HfCe₃Sb₅ (space group #193)
functional: r2SCAN meta-GGA
cell volume (Z = 2): 500.0 Å³

AlZrN₂ (space group #164)
functional: PET-MAD-S 1.6 (machine-learned potential)
cell volume: 41.98 Å³
number of formula units Z: 1

In₂ZnGeAs₄ (space group #121)
functional: PET-MAD-S 1.6 (machine-learned potential)
cell volume: 406.6 Å³
number of formula units Z: 2

Li2PmCoH8 (space group P-3m1)
functional: r2SCAN meta-GGA
cell volume: 96.96 Å³
number of atoms in the cell: 12
volume per atom: 8.080 Å³

SnMoS4 (space group P-6m2)
functional: r2SCAN+rVV10
cell volume: 121.1 Å³
number of atoms in the cell: 6

Rh₃NbTi₂ (space group #123)
functional: HSE06 hybrid DFT
cell volume: 89.22 Å³
number of atoms in the cell: 6

WSTe (space group R3m)
functional: rev-vdW-DF2
cell volume (hexagonal axes): 193.6 Å³
number of atoms in the cell: 9

MgH₅B (space group #169)
functional: r2SCAN meta-GGA
cell volume: 525.8 Å³
number of formula units Z: 6

MoP2 (space group C2/m)
functional: r2SCAN meta-GGA
cell volume (Z = 4): 175.8 Å³

L12 Pt₃Cr
functional: LAK
cell volume: 61.57 Å³
number of atoms in the cell: 4

zinc-blende GaP
functional: r2SCAN+rVV10
cell volume (Z = 4): 160.7 Å³

MnAu5In (space group P4/mmm)
functional: r2SCAN meta-GGA
cell volume (Z = 1): 133.8 Å³
volume per atom: 19.12 Å³

L12 Ni₃Mn (space group #221)
functional: DFT (PBEsol)
cell volume: 43.06 Å³
number of formula units Z: 1
volume per atom: 10.76 Å³

La2Mg16Rh (space group R3m)
functional: r2SCAN meta-GGA
cell volume (hexagonal axes): 1359 Å³
number of formula units Z: 3
volume per atom: 23.84 Å³

Al₄Pd₅Y (space group #123)
functional: r2SCAN meta-GGA
cell volume (10 atoms): 154.6 Å³
volume per atom: 15.46 Å³

Zn₂Cd₂SSe₃ (space group #160)
functional: PET-OMAD-S (machine-learned potential)
cell volume (hexagonal axes, 24 atoms): 583.7 Å³